First-principles data

trigonal GaIn$_{2}$N$_{3}$ (P-3m1, trigonal)
functional: DFT-PBEsol
cell volume V (6 atoms): 68.75 Å³
volume per atom: 11.46 Å³

cubic RuSe$_{2}$ (Pa-3, cubic)
functional: DFT (LDA)
cell volume V: 203.0 Å³
number of formula units Z: 4

monoclinic NiPt$_{7}$Si$_{8}$ (Pm, monoclinic)
functional: DFT-PBE
cell volume V: 239.8 Å³
number of atoms in the cell: 16

ScAsS4 (P-1)
functional: r²SCAN+D3(BJ)
cell volume V: 271.2 Å³
number of atoms in the cell: 12

GaAl3N4 (C2/m)
functional: PET-MAD-S 1.6 (machine-learned potential)
cell volume V: 136.4 Å³
number of formula units Z: 2
volume per atom: 8.526 Å³

orthorhombic AlCu$_{2}$Se$_{2}$Te (Cmc2$_{1}$, orthorhombic)
functional: r²SCAN+D3(BJ)
cell volume V (24 atoms): 540.9 Å³
volume per atom: 22.54 Å³

tetragonal GeNi$_{2}$Pt$_{2}$Si (P4mm, tetragonal)
functional: DFT-PBEsol
cell volume V: 77.83 Å³
number of formula units Z: 1
volume per atom: 12.97 Å³

monoclinic RhS$_{4}$ScSr (P2$_{1}$/m, monoclinic)
functional: DFT-r2SCAN
cell volume V: 313.2 Å³
number of formula units Z: 2
volume per atom: 22.37 Å³

LiMnO2 (Pmmn)
functional: DFT-r2SCAN
cell volume V: 72.80 Å³
number of formula units Z: 2

tetragonal Ca$_{2}$HfO$_{6}$Zr (P4/mmm, tetragonal)
functional: DFT-PBEsol
cell volume V: 136.4 Å³
number of atoms in the cell: 10

rhombohedral NbO$_{6}$Pb$_{2}$Zr (R3m, rhombohedral)
functional: DFT-PBEsol
cell volume V (hexagonal axes): 419.8 Å³
number of formula units Z: 3
volume per atom: 13.99 Å³

orthorhombic FeMnNi$_{3}$ (Imm2, orthorhombic)
functional: DFT-r2SCAN
remark: doubtful: it relaxed to a cell whose proportions differ from the given one's by over 8%
cell volume V (10 atoms): 115.1 Å³

monoclinic Br$_{6}$Ge$_{2}$Sc$_{6}$Si (C2/m, monoclinic)
functional: r²SCAN+D3(BJ)
cell volume V: 733.6 Å³
number of atoms in the cell: 30
volume per atom: 24.45 Å³

monoclinic Au$_{2}$BaS$_{2}$Se$_{2}$Sn (C2, monoclinic)
functional: DFT-HSE06
cell volume V: 462.8 Å³
number of atoms in the cell: 16
volume per atom: 28.93 Å³

tetragonal Ba$_{2}$Ca$_{2}$OP$_{2}$ (I4/mmm, tetragonal)
functional: DFT-PBEsol
cell volume V (14 atoms): 349.3 Å³

orthorhombic GeLi$_{2}$O$_{3}$ (Aem2, orthorhombic)
functional: DFT-PBE
cell volume V (24 atoms): 274.6 Å³
volume per atom: 11.44 Å³

monoclinic AsTe$_{2}$ (C2/m, monoclinic)
functional: r²SCAN+D4
cell volume V (12 atoms): 365.5 Å³

tetragonal Mo$_{5}$Ta$_{4}$ (I4/mmm, tetragonal)
functional: PET-MAD-S 1.6 (machine-learned potential)
cell volume V: 300.2 Å³
number of atoms in the cell: 18

trigonal AgBi$_{3}$CaRhTi (P3m1, trigonal)
functional: DFT-r2SCAN
cell volume V: 350.6 Å³
number of atoms in the cell: 14
volume per atom: 25.04 Å³

MnSiO3 (P21/c)
functional: BEEF-vdW
cell volume V: 488.4 Å³
number of atoms in the cell: 40

trigonal Ra$_{3}$SeTe$_{2}$ (P-3m1, trigonal)
functional: r²SCAN+rVV10
cell volume V: 265.6 Å³
number of formula units Z: 1

orthorhombic CaCuO$_{2}$ (Amm2, orthorhombic)
functional: rev-vdW-DF2
cell volume V: 293.5 Å³
number of formula units Z: 6

orthorhombic Au$_{4}$I$_{8}$InK$_{2}$Tl (P222, orthorhombic)
functional: DFT-r2SCAN
cell volume V: 628.8 Å³
number of formula units Z: 1
volume per atom: 39.30 Å³

tetragonal AuCu$_{2}$Zn (P4/mmm, tetragonal)
functional: rMS-RPBEl
cell volume V (Z = 1): 53.92 Å³